Calculated properties

Q: What does MACE-MPA-0+D3(BJ) (machine-learned potential) give for InGaO₃ (Cmc2₁) (uniaxial [100] strain of +1.5%)?
A: The ΔE vs. the undeformed cell is 1.535 meV atom⁻¹ and the axial stress under uniaxial loading (tensile positive) is 2.556 GPa.

Q: What does MACE-MPA-0 (machine-learned potential) give for SrPd2SnP (I4mm) (+1.2% biaxial strain in the (001) plane)?
A: The ΔE vs. the undeformed cell is 0.950 meV atom⁻¹ and the mean biaxial stress (tension positive) is 0.612 GPa.

Q: What does MACE-MPA-0 (machine-learned potential) give for MoRu₆Co (Cmm2) (uniaxial [010] strain of -0.8%)?
A: The ΔE vs. the undeformed cell is 1.381 meV atom⁻¹ and the axial stress under uniaxial loading (tensile positive) is -4.013 GPa.

Task: estimate the EAM (force field) result for Pt₂Pd₃ (I4/mmm) ((110)-plane biaxial strain: +1.5%, cell clamped out of plane).
Answer: ΔE vs. the undeformed cell 10.16 meV atom⁻¹ and mean biaxial stress (tension positive) 6.842 GPa

Q: What does rVV10 give for Al2S3 (C2/m) (-2% biaxial strain in the (001) plane)?
A: The ΔE vs. the undeformed cell is 7.120 meV atom⁻¹ and the mean biaxial stress (tension positive) is -2.590 GPa.

Task: estimate the PBEsol result for Sr₂CaMgCl₈ (Cmmm) (under biaxial strain of -1% in the (100) plane).
Answer: ΔE vs. the undeformed cell 1.781 meV atom⁻¹ and mean biaxial stress (tension positive) -0.784 GPa

Task: estimate the r2SCAN result for ScInGa₂N₄ (P2/m) (uniaxial [001] strain of +1%).
Answer: ΔE vs. the undeformed cell 0.956 meV atom⁻¹ and axial stress under uniaxial loading (tensile positive) 2.958 GPa

Task: estimate the AM05 result for Hg4Se3S (Amm2) (-4.5% uniaxial strain along [010], other dimensions held).
Answer: ΔE vs. the undeformed cell 12.69 meV atom⁻¹ and axial stress under uniaxial loading (tensile positive) -3.217 GPa

Q: What does PBEsol give for NiAg₅In₄ (C2/m) (under biaxial strain of +2.4% in the (001) plane) (remark: doubtful)?
A: The ΔE vs. the undeformed cell is 7.056 meV atom⁻¹.

Q: What does BEEF-vdW give for In₄Sb₃Bi (P4̄3m) (under biaxial strain of +4.5% in the (001) plane)?
A: The ΔE vs. the undeformed cell is 19.55 meV atom⁻¹ and the mean biaxial stress (tension positive) is 1.747 GPa.

Q: What does r2SCAN+D3(BJ) give for TiS₃ (titanium trisulphide) (Cmcm) (under biaxial strain of -0.75% in the (010) plane)?
A: The ΔE vs. the undeformed cell is 1.083 meV atom⁻¹ and the mean biaxial stress (tension positive) is -1.257 GPa.

Task: estimate the SevenNet-0 (machine-learned potential) result for Mg₃MoN₄ (Pmn2₁) (under biaxial strain of +1.5% in the (010) plane).
Answer: ΔE vs. the undeformed cell 2.662 meV atom⁻¹ and mean biaxial stress (tension positive) 2.156 GPa

Q: What does MACE-MPA-0 (machine-learned potential) give for In₅P₄Sb (Imm2) (under biaxial strain of -1.2% in the (100) plane)?
A: The ΔE vs. the undeformed cell is 2.660 meV atom⁻¹ and the mean biaxial stress (tension positive) is -1.267 GPa.

Task: estimate the r2SCAN+D4 result for Li2O (Pnma) (+0.5% uniaxial strain along [010]).
Answer: ΔE vs. the undeformed cell 0.097 meV atom⁻¹ and axial stress under uniaxial loading (tensile positive) 0.821 GPa

Q: What does r2SCAN give for In₃Ga₄SbAs₆ (Cm) ((001)-plane biaxial strain: +2%, cell clamped out of plane)?
A: The ΔE vs. the undeformed cell is 9.055 meV atom⁻¹ and the mean biaxial stress (tension positive) is 2.756 GPa.

Q: What does CHGNet 0.3.0 (machine-learned potential) give for ZrSi2-type hafnium digermanide (uniaxial [001] strain of +1%)?
A: The ΔE vs. the undeformed cell is 0.387 meV atom⁻¹ and the axial stress under uniaxial loading (tensile positive) is 0.630 GPa.

Q: What does PET-OMat-S (machine-learned potential) give for Cd₄MgZnSe₅Te (Cm) (under biaxial strain of -2% in the (001) plane)?
A: The ΔE vs. the undeformed cell is 4.649 meV atom⁻¹ and the mean biaxial stress (tension positive) is -1.285 GPa.

Q: What does MACE-MPA-0 (machine-learned potential) give for Sr2Au2PAs (P-6m2) (+2.4% uniaxial strain along [11-20])?
A: The ΔE vs. the undeformed cell is 4.050 meV atom⁻¹ and the axial stress under uniaxial loading (tensile positive) is 2.204 GPa.

Q: What does PET-OMAD-S (machine-learned potential) give for chalcopyrite silver aluminum disulfide ((001)-plane biaxial strain: +2.4%, cell clamped out of plane)?
A: The ΔE vs. the undeformed cell is 10.84 meV atom⁻¹ and the mean biaxial stress (tension positive) is 3.262 GPa.

Q: What does LDA give for Zn₅S₃Te₂ (C2) (uniaxial [010] strain of -1.5%)?
A: The ΔE vs. the undeformed cell is 0.862 meV atom⁻¹ and the axial stress under uniaxial loading (tensile positive) is -0.809 GPa.

Q: What does SevenNet-0+D3(BJ) (machine-learned potential) give for TaNbO₂Br₄I₂ (Cm) (uniaxial [001] strain of -0.8%)?
A: The ΔE vs. the undeformed cell is 0.004 meV atom⁻¹ and the axial stress under uniaxial loading (tensile positive) is -0.031 GPa.

Task: estimate the PBEsol result for Sr3CaBr8 (I4/mmm) (+1.5% uniaxial strain along [001]).
Answer: ΔE vs. the undeformed cell 1.320 meV atom⁻¹ and axial stress under uniaxial loading (tensile positive) 0.884 GPa

Task: estimate the PET-OMAD-S (machine-learned potential) result for RbMgH2F (P4/mmm) (+0.75% uniaxial strain along [110]).
Answer: ΔE vs. the undeformed cell 0.195 meV atom⁻¹ and axial stress under uniaxial loading (tensile positive) 0.599 GPa

Q: What does PET-OMAD-S (machine-learned potential) give for Y2Pd3ZnSi4 (P-4m2) (+2% biaxial strain in the (001) plane, other dimensions held)?
A: The ΔE vs. the undeformed cell is 10.03 meV atom⁻¹ and the mean biaxial stress (tension positive) is 4.599 GPa.